Calculated properties

Calculations on InAlPAs (P222₁) with DFT-r2SCAN yield a lowest optical phonon at the zone centre (negative if imaginary) of 62.84 cm⁻¹, a mean linear thermal expansion coefficient at 300 K of 4.194 10⁻⁶/K, a mean Grüneisen parameter at 300 K of 0.599, a heat capacity at constant pressure at 300 K of 89.24 J/(mol K) and an entropy at 298.15 K of 116.80 J/(mol K). With PET-OMAD-S (machine-learned potential), we obtain for Mg₂SSe (R3̄m) a lowest optical phonon at the zone centre (negative if imaginary) of 132.9 cm⁻¹, a mean linear thermal expansion coefficient at 300 K of 16.78 10⁻⁶/K, a thermal expansion coefficient across the c axis at 300 K of 17.48 10⁻⁶/K, a thermal expansion coefficient along the c axis at 300 K of 15.39 10⁻⁶/K, a mean Grüneisen parameter at 300 K of 1.762 and a heat capacity at constant pressure at 300 K of 95.00 J/(mol K).